First-principles data

Crystal  Space group  System  Theory  Remark  Result
Se2I  C2/m  -  PET-MAD-S 1.6+D3(BJ) (machine-learned potential)  -  lowest optical phonon at the zone centre (negative if imaginary) -49.71 cm⁻¹
VNi6Sb  P4/mmm  -  DFT (r2SCAN)  -  shear modulus 83.0 GPa; Young's modulus 220 GPa; Poisson ratio 0.32; density 9.27 g/cm³; hydrostatic bulk modulus 205 GPa; universal anisotropy index 0.37
Ni9Rh2Cu  P4/mmm  -  DFT (r2SCAN)  -  states at the Fermi level per eV per atom of its element (Ni 3d) 0.91; states at the Fermi level per eV per atom of its element (Rh 4d) 0.92; states at the Fermi level per eV per atom of its element (Cu 3d) 0.19
Cs2MgPo2  Ibam  -  DFT (r2SCAN)  -  r2SCAN gap without the coupling 2.10 eV
R-3c InBO3(10-11) on R-3c Ga2O3(01-12)  -  -  r2SCAN+rVV10 with HSE06 band edges  -  valence offset (film less substrate) 0.01 eV; conduction offset (film less substrate) 0.14 eV
Co3Cu3Sn2  Pmmm  -  DFT (PBEsol)  -  lowest optical phonon at the zone centre (negative if imaginary) 77.19 cm⁻¹
Mg2Pd6H  Fm-3m  -  DFT (r2SCAN)  -  reflectance (450 nm) 57 %; reflectance (550 nm) 53 %; reflectance (633 nm) 50 %; reflectance (650 nm) 51 %
CaAuIn3  I4mm  -  HSE12+SOC  -  computed band gap 0.00 eV
Mg2HgO3  P63/mmc  -  r2SCAN+rVV10  -  magnetic moment 0.00 μB/atom
BeInCl3  C2/m  -  r2SCAN+rVV10 shifted to the HSE06 gap  -  refractive index at long wavelengths 1.94; electronic permittivity 3.78; refractive index at 589 nm 2.00; birefringence at long wavelengths 0.028; birefringence at 589 nm 0.033; Abbe number 22
CHN5O3  Cc  -2.4% uniaxial strain along [001]  rVV10  doubtful  hole mass (harmonic mean over directions) 4.176 m_e
orthorhombic ytterbium orthoaluminate  -  at 300 K  DFT (r2SCAN)  -  lattice thermal conductivity within one 100 nm grain (a) 5.5 W/(m K); lattice thermal conductivity within one 100 nm grain (b) 6.3 W/(m K); lattice thermal conductivity within one 100 nm grain (c) 5.9 W/(m K)